DFT results

compound; space group; functional; max. AOFM for longitudinal acoustic waves [10⁻¹⁵ s³/kg]; highest value of the Brillouin figure n⁷p²/(ρv) [10⁻⁹ m² s/kg]; orientation-averaged dn/dp [10⁻³ per GPa]; maximum stress-optic coefficient [per TPa]
KReO4; I41/a; r²SCAN+rVV10; 15.36; 230; 21.56; 6.85